DFT results

Task: estimate the hybrid DFT (HSE06) result for LiCAF (LiCAF).
Answer: elastic constant C33 110 GPa, elastic constant C44 49.9 GPa and elastic constant C66 38.2 GPa

Q: What does DFT (r2SCAN) give for Ca$_2$Fe$_2$As$_2$N (C2/m, monoclinic)?
A: The mean Bader charge (Ca) is 1.45 e, the mean Bader charge (Fe) is 0.67 e, the mean Bader charge (As) is -1.31 e and the mean Bader charge (N) is -1.62 e.

Task: estimate the r²SCAN+rVV10 result for P63/m Nb3Se4(10-10) on Pnma Sr3SiO(100) (remark: this method failed a lab check: work of separation).
Answer: work of separation 1.20 J/m²

Task: estimate the hybrid DFT (HSE06) result for a H dopant on an O site in amorphous HfO$_2$ (avg. over sites) (remark: this method missed its lab check; a learned potential made the glass).
Answer: vertical level above valence band (charge 0 to +1) 3.68 eV and vertical level below conduction band (charge 0 to +1) 1.94 eV

Task: estimate the r²SCAN+rVV10 result for LiYAsH (P4/nmm, tetragonal).
Answer: density 4.65 g/cm³, energy above competing phases 34 meV/atom and cohesive energy 3.96 eV/atom

Task: estimate the r²SCAN+SOC result for the (111) surface of Y6Al2N (Fm-3m) (21.9 Å film).
Answer: work function 3.6 eV

Q: What does DFT (r2SCAN) give for Sc$_4$AlN$_3$ (scandium aluminum nitride) (P6$_3$/mmc, hexagonal)?
A: The volume is 14 Å³/atom.

Q: What does DFT (r2SCAN) give for Pd$_3$Pt$_4$Ge (palladium platinum germanide) (I4/mmm, tetragonal)?
A: The absorption of a small sphere in water (400 to 700 nm) is 14 μm²/μm³ and the absorption of a small sphere in water (700 to 1350 nm) is 2.6 μm²/μm³.

Q: What does DFT (r2SCAN) give for the Mg-Ir-Zn compound Mg$_4$Ir$_3$Zn (I4/mmm, tetragonal)?
A: The plasma frequency is 5.24 eV, the rms Fermi velocity is 8.00 ×10⁵ m/s, the resistivity times mean free path is 14.9 ×10⁻¹⁶ Ω m², the lowest plasma frequency is 5.03 eV, the highest plasma frequency is 5.65 eV and the resistivity times mean free path along best axis is 13.9 ×10⁻¹⁶ Ω m².

Experimentally, unstrained ZnGeAs2 (chalcopyrite, I-42d) has a = 5.672, c = 11.153 Å (298 K) and a density of 5.32 g/cm³.
Q: What does DFT (r2SCAN) give for chalcopyrite zinc germanium arsenide (under biaxial strain of +1.2% in the (001) plane)?
A: The lattice constant a is 5.741 Å, the lattice constant c is 11.08 Å, the density is 5.237 g/cm³, the mean distance to the nearest neighbour is 2.454 Å, the shortest distance from Ge to its first shell of neighbours is 2.450 Å and the longest distance from Ge to its first shell of neighbours is 2.450 Å.

Q: What does r²SCAN+rVV10 with HSE06 band edges give for the Bi$_2$OS$_2$(001) (P4/nmm)/CaF$_2$(111) (Fm-3m) heterointerface?
A: The valence offset (film less substrate) is 4.29 eV and the conduction offset (film less substrate) is -4.26 eV.

Q: What does r²SCAN+rVV10 give for Ta2SiTe4 (P21/c)?
A: The calculated layer band gap is 0.59 eV, the calculated layer least direct gap is 0.62 eV and the calculated layer band gap with spin-orbit coupling is 0.52 eV.

Q: What does vdW-DF2 give for Zr$_2$B (zirconium boride) (R3m, rhombohedral)?
A: The density of states within about 0.2 eV of the Fermi level is 0.851 states/eV per atom.

Task: estimate the r²SCAN+rVV10 result for MgHgTe2 (P-4m2).
Answer: elastic constant (C11) 63.1 GPa, elastic constant (C12) 24.8 GPa, elastic constant (C13) 35.2 GPa, elastic constant (C33) 48.5 GPa, elastic constant (C44) 18.5 GPa and elastic constant (C66) 7.8 GPa

Task: estimate the DFT (r2SCAN) result for ScGaSi (scandium gallium silicide) (C2/m, monoclinic).
Answer: states at the Fermi level per eV per atom of its element (Sc 3d) 0.45, states at the Fermi level per eV per atom of its element (Ga 4s) 0.032, states at the Fermi level per eV per atom of its element (Ga 4p) 0.18 and states at the Fermi level per eV per atom of its element (Si 3p) 0.092

Task: estimate the DFT (r2SCAN) result for La$_3$PdO$_6$ (lanthanum palladium oxide) (R-3, rhombohedral) (absolute temperature 600 K).
Answer: lattice thermal conductivity within one 100 nm grain (a) 2.2 W/(m K), lattice thermal conductivity within one 100 nm grain (b) 2.2 W/(m K) and lattice thermal conductivity within one 100 nm grain (c) 1.7 W/(m K)

Task: estimate the DFT (r2SCAN) result for Li$_2$Mg$_2$P$_3$O$_9$N (P2$_1$3, cubic).
Answer: energy above hull 1 meV/atom, cohesive energy 5.29 eV/atom and density 2.76 g/cm³

Q: What does r²SCAN+D3(BJ) give for YSbOS$_2$ (P4/nmm, tetragonal)?
A: The lowest optical phonon at the zone centre (negative if imaginary) is -160.6 cm⁻¹.

Task: estimate the hybrid DFT (HSE06) result for the (010) surface plane of TlNi$_3$O$_6$ (thallium nickel oxide) (C2/m, monoclinic) (thickness t = 12.7 Å).
Answer: surface ionization energy 6.4 eV

Task: estimate the r²SCAN+rVV10 result for TiRu(110) (Pm-3m) on a Cu(100) (Fm-3m) substrate, fit 4.
Answer: work of separation 4.18 J/m², shortest distance across 2.52 Å and contact potential 0.156 eV

Q: What does DFT (r2SCAN) give for Rb$_2$K$_3$RuO$_6$ (rubidium potassium ruthenium oxide) (C2/m, monoclinic)?
A: The formation energy is -1.4 eV/atom.

Q: What does hybrid DFT (HSE06) give for a N dopant on a S site in Zn$_4$BeS$_5$ (zinc beryllium sulfide) (I-4m2, tetragonal) (Wyckoff position 4f (0, 0.5, 0.04)) (remark: further charges may be stable)?
A: The transition level above valence band (+1/-1) is 0.23 eV and the transition level below conduction band (+1/-1) is 3.52 eV.

Task: estimate the DFT (r2SCAN) result for AgZn2AlO4 (I-42m).
Answer: energy above hull 91 meV/atom, cohesive energy 4.41 eV/atom and density 5.65 g/cm³

Task: estimate the hybrid DFT (HSE06) result for a Sm dopant on a Cd site in Ag$_2$CdSiTe$_4$ (I-42m, tetragonal) (remark: 4f levels left out).
Answer: transition level above valence band (+1/0) 1.10 eV and transition level below conduction band (+1/0) 0.01 eV